Simulation summary

r2SCAN, harmonic gives RuIr₃ (P6₃/mmc, no. 194) a ratio of the lowest phonon gap's upper edge to its lower (1 if there is no gap) by r2SCAN of 1, a zero-point energy by r2SCAN of 29.0 meV per atom and a vibrational entropy at 298 K by r2SCAN of 134.8 J/(mol K).